Task: estimate the PET-OMAD-S (machine-learned potential) result for ScBiO2Te in I4mm.
Answer: cell volume V (Z = 2) 177.3 Å³